Calculations on Zr3Nb2Se10 in C2/m with r²SCAN+D3(BJ) yield an average Nb-site bond length (6 nearest neighbors) of 2.625 Å.